Simulation summary

At the DFT (r2SCAN) level, the yttrium indium selenide YInSe2 (No. 166) shows a cell volume per atom of 29 Å^3/atom.

At the r2SCAN+U+rVV10 level, MnAg4Cl6F (No. 216) shows a 2p-projected electron count per F site in the occupied bands of 5.8 and a centre of gravity of the occupied F 2p states with respect to the Fermi energy of -3.82 eV.

At the r2SCAN+U level, a random alloy of Fe0.5Al0.5F3 (R-3c) shows a cell volume per atom of 12 Å^3/atom.

At the r2SCAN+rVV10 level, La2Pd2O5(110) deposited on hexagonal MoS2(0001), fit 2 shows a work of separation W_sep of 0.664 J/m², a shortest interfacial contact distance of 2.74 Å and a dipole-induced potential shift at the interface of -1.15 eV.

According to r2SCAN+rVV10 with HSE06 band edges, Br on Se's site in CsAsSe2 (Pbca) (site 8c at 0.14 0.03 0.42, in the growth that favours it most) has a charge-state +1 formation energy (EF at the VB maximum) of 0.62 eV, a charge-state 0 formation energy (EF at the VB maximum) of 1.41 eV and a charge-state -1 formation energy (EF at the VB maximum) of 2.65 eV.

According to r2SCAN with HSE06 band edges, a S-on-Ga antisite defect (S_{Ga}) in chalcopyrite silver gallium sulfide (No. 122) has a zero-phonon transition energy for electron capture by the q = 0 defect of 1.14 eV, a Franck-Condon shift dFC for capture of an electron by a center of charge 0 of 0.17 eV, an average phonon energy for electron capture in charge state 0 of 30 meV, a configuration-coordinate crossing-point barrier for electron capture by the 0 charge state of 1.43 eV, an emission peak energy for radiative electron capture in charge state 0 of 0.97 eV and a 300 K emission peak width (FWHM) for capture of a CBM electron by the 0 charge state of 0.23 eV.

At the DFT (r2SCAN) level, Mg2CoIn intermetallic (No. 63) shows a magnetic moment of 0.4 μB/atom.

At the hybrid DFT (HSE06) level, SnCdLiNaS3Se (No. 1) shows an average distance from Na to its 4 nearest neighbors of 2.721 Å.